DFT results

We ran r²SCAN on BaCa₂Ga₂ (space group C2/m) and found that its volume of the unit cell is 343.7 Å³, its number of formula units Z is 2 and its volume per atom is 34.37 Å³.